Calculated properties

We ran DFT-r2SCAN on ordered Mg0.25Zn0.75Te (Pm) and found that its volume is 29.9 Å³/atom.
We ran DFT-r2SCAN on Sc2RhIr (Fm-3m) and found that its closest Sc–Ir contact distance is 2.78 Å and its closest Sc–Rh contact distance is 2.78 Å.
We ran r2SCAN+rVV10 on PdAlTe4 (C2/m) and found that its 4d-projected local density of states at the Fermi level per eV per palladium atom is 0.14, its 3p-projected local density of states at the Fermi level per eV per aluminum atom is 0.086, its 5s-projected local density of states at the Fermi level per eV per tellurium atom is 0.015 and its 5p-projected local density of states at the Fermi level per eV per tellurium atom is 0.54.
When Sc5SbSe4 (Immm) is calculated with DFT-r2SCAN, the volume is 21.4 Å³/atom.
We ran evGW0@PBEsol on copper(I) tetracyanoborate (CuBC4N4) (P-43m) and found that its theoretical E_gap is 5.76 eV.
We ran DFT-r2SCAN on Be2SnSiP4 (I-4) (300 K) and found that its cutoff frequency for 50% of the phonon heat transport is 59 cm⁻¹ and its cutoff frequency for 90% of the phonon heat transport is 172 cm⁻¹.
We ran Stillinger-Weber (force field) on CdSe (R3m) (-3% uniaxial strain along [1-100]) (remark: without LO-TO splitting) and found that its highest optical phonon frequency at Γ is 264 cm⁻¹.
We ran DFT-r2SCAN on LaRhGe2 (Immm) and found that its unscreened plasma energy of the conduction electrons is 2.85 eV, its minimum principal-axis bare plasma energy ħω_p,min is 1.58 eV, its energy of the lowest-lying plasmon is 14.96 eV, its α_s (opaque sample) is 49 %, its VLT (10 nm film) is 26 % and its hyperbolic bandwidth is 0.00 eV.
When the point defect Bi_Te in Cu2CdGeSe3Te (Cm) (sublattice concentration 1/4) is calculated with DFT-HSE06 (remark: doubtful: it includes the strain energy of another functional's geometry), the energy of substitution is 1.54 eV.
When FeSc2TaS6 (R3) is calculated with r2SCAN+rVV10, the ΔE_f is -1.53 eV atom⁻¹.
We ran DFT-r2SCAN on CsKH2S2 (Pm) (under biaxial strain of -2% in the (100) plane) and found that its a-axis lattice constant is 4.661 Å, its unit-cell parameter b is 5.235 Å, its cell parameter along the c axis is 6.868 Å, its density is 2.420 g/cm^3, its average nearest-neighbor distance is 1.893 Å and its shortest S nearest-neighbour distance is 1.344 Å.
We ran r2SCAN+rVV10 on a film of Nb2O5(100) on IrF3(01-12) and found that its ideal work of separation is 1.54 J m-2, its smallest cross-interface atomic separation is 1.98 Å and its interface dipole potential is -1.65 eV.
In experiments on CaTe (B1, Fm-3m), the density is 4.33 g/cm³ and the formation enthalpy is -263.6 kJ/mol (298.15 K). In experiments on CaTe (Fm-3m), the cohesive energy is 662 kJ/mol (heats of formation). We ran r2SCAN+rVV10 on CaTe (P63/mmc) and found that its convex hull distance ΔE_hull is 42 meV atom⁻¹, its cohesion energy is 4.24 eV atom⁻¹, its density is 4.31 g/cm^3 and its DFT+SOC formation energy is -1.875 eV atom⁻¹.
We ran r2SCAN+U shifted to the HSE06 gap on BiNi2FeO6 (R3) and found that its theoretical optical absorption onset relative to E_g is 0.44 eV, its direct absorption onset at α = 10 μm⁻¹ is 2.74 eV, its 589 nm absorption coefficient due to k-conserving transitions is 0.45 per μm and its ideal PCE at 0.5 μm absorber thickness (direct transitions only) is 15.6 %.
We ran r2SCAN with HSE06 band edges on the point defect v_O in orthorhombic bismuth titanate (Aea2) (8b lattice site, (x, y, z) = (0.06, 0.18, 0.44), growth limit where this defect forms most easily) (remark: further charges may be stable; By its imaginary polar vibration the perfect crystal would distort at 0 K, and these numbers are for the undistorted form) and found that its formation energy (charge +2, Fermi level at VBM) is -3.28 eV, its formation energy (charge +1, Fermi level at VBM) is -0.11 eV and its formation energy (charge 0, Fermi level at VBM) is 2.71 eV.
When the rhombohedral MoS2(0001)/SrSb2O6(11-20) heterojunction is calculated with r2SCAN+rVV10 with HSE06 band edges, the valence band lineup (film measured from the substrate) is 3.23 eV and the conduction band lineup (film measured from the substrate) is -0.22 eV.
We ran r2SCAN+U on SmMoO3 (R-3) and found that its volume is 13.9 Å³/atom.
We ran r2SCAN+U on Ba3PuTi2O9 (P-3m1) and found that its ΔE_f is -3.39 eV atom⁻¹.
When magnesium sesquicarbide (Mg2C3) (C2/m) is calculated with DFT-r2SCAN, the elastic modulus c46 is -7.3 GPa.
We ran DFT-r2SCAN on VCo4Be3 (R-3m) and found that its volume is 9.3 Å³/atom.
We ran r2SCAN+rVV10 on Y6IrTe5 (C2/m) and found that its shear modulus G is 33.0 GPa, its Young's modulus is 82.5 GPa, its Poisson's ratio (μ) is 0.25, its density is 6.47 g/cm^3, its bulk modulus under hydrostatic loading is 54.8 GPa and its universal elastic anisotropy index is 0.41.
When Ta2FeSi2 (P4/mbm) (at a pressure of 2 GPa) is calculated with DFT-PBEsol, the volume is 13.9 Å³/atom.
When V2CoSi (Ama2) is calculated with DFT-r2SCAN, the elastic modulus c11 is 360 GPa, the elastic modulus c12 is 126 GPa, the elastic modulus c13 is 149 GPa, the elastic modulus c22 is 326 GPa, the elastic modulus c23 is 167 GPa and the elastic modulus c33 is 327 GPa.
We ran HSE06 + spin-orbit coupling on holes in the valence band of thallium dihydrogen phosphate (TlH2PO4) (P21/c) and found that its max. power factor/τ (T = 300 K) is 8.7 ×10¹⁰ W/(m K² s), its max. power factor/τ (T = 600 K) is 21 ×10¹⁰ W/(m K² s) and its max. power factor/τ (T = 900 K) is 29 ×10¹⁰ W/(m K² s).
We ran r2SCAN+rVV10 on In2SbTe5 (P1) and found that its volume is 35.0 Å³/atom.
We ran DFT-r2SCAN on CuAgZnIn (F-43m) and found that its theoretical E_gap is 0.00 eV.
When ZrRuSi (Pnma) is calculated with DFT-r2SCAN, the bulk modulus B_0 is 193 GPa.
When Pd8Ge2S (C2/m) is calculated with DFT-r2SCAN, the imaginary part of the interband dielectric function at 3 eV is 13 and the imaginary part of the interband dielectric function at 5 eV is 6.4.
We ran optB88-vdW on YSc2Au3 (P4/mmm) and found that its theoretical E_gap is 0.00 eV.
When SrCaRhZn (R3m) is calculated with r2SCAN+rVV10, the 4d orbital population per Rh atom (occupied states) is 9.0, the centroid of the occupied Rh 4d PDOS (E_F = 0) is -1.98 eV, the 3d orbital population per Zn atom (occupied states) is 10 and the centroid of the occupied Zn 3d PDOS (E_F = 0) is -7.23 eV.
When C22H16N2 (P-1) is calculated with r2SCAN+rVV10, the electron density-of-states effective mass is 2.1 mₑ, the N_c at room temperature is 7.4e+19 cm^-3, the energy offset of the second conduction band from the first is 0.86 eV, the m_h* is 2.8 mₑ, the DOS effective mass m*_DOS (holes) is 2.9 mₑ and the effective density of states in the valence band at room temperature is 1.2e+20 cm^-3.
When Rb3TaTe4 (I-43m) (under biaxial strain of +2.4% in the (001) plane) is calculated with DFT-HSE06, the density is 4.261 g/cm^3, the average nearest-neighbor distance is 3.020 Å, the shortest Te nearest-neighbour distance is 2.618 Å, the largest Te–ligand distance in the first coordination shell is 2.618 Å and the ε_⊥ (normal to the (001) plane) is -0.691 %.